Computed values

compound & space group & functional & result \\
\hline
Pb2SeTe & R-3m & PET-OMAD-S (machine-learned potential) & unit cell volume (hexagonal axes) 370.3 Å³; number of formula units Z 3 \\
Al(C4O4)(OH)·3H2O & P-1 & r2SCAN+rVV10 & unit cell volume 360.8 Å³; number of formula units Z 2 \\
Cr4Mo3 & C2/m & DFT-r2SCAN & unit cell volume 185.9 Å³; number of atoms in the cell 14 \\
Ga3AlSbP3 & Pm & DFT-HSE06 & unit-cell volume 178.8 Å³; number of atoms in the cell 8 \\
FeCoAl2 & P4/mmm & DFT-r2SCAN & volume of the conventional unit cell 47.08 Å³; number of formula units Z 1 \\
YInAl2As4 & P4/mmm & DFT-r2SCAN & unit cell volume 171.9 Å³; number of formula units Z 1; volume per atom 21.48 Å³ \\
Sc5Al2P7 & C2/m & DFT-PBEsol & cell volume 493.7 Å³; number of formula units Z 2; volume per atom 17.63 Å³ \\
CrSBr & C2/m & r2SCAN+rVV10 & conventional cell volume (Z = 4) 260.9 Å³; volume per atom 21.74 Å³ \\
BaRu4Sn6 & I-42m & DFT-r2SCAN & unit-cell volume (22 atoms) 483.6 Å³ \\
CuPt-ordered InGaSb2 & R3m & DFT-PBEsol & conventional cell volume (hexagonal axes) 379.2 Å³; number of atoms in the cell 12 \\
Mo2RhAg & Pmmm & DFT-PBEsol & unit cell volume (Z = 1) 59.81 Å³; volume per atom 14.95 Å³ \\
La5LuO9 & Cm & DFT-r2SCAN & conventional cell volume 477.3 Å³; number of atoms in the cell 30 \\
rutile-type ruthenium dioxide & - & DFT-r2SCAN & volume of the unit cell (Z = 2) 62.56 Å³ \\
SrMgZrVO6 & F-43m & PET-OMat-S (machine-learned potential) & volume of the unit cell 510.6 Å³; number of atoms in the cell 40; volume per atom 12.76 Å³ \\
TaSe2 (tantalum diselenide) & P6_3/mmc & r2SCAN+rVV10 & volume of the conventional unit cell 135.1 Å³; number of formula units Z 2 \\
HfSn2SeS5 & P3m1 & r2SCAN+rVV10 & unit cell volume (Z = 1) 209.5 Å³ \\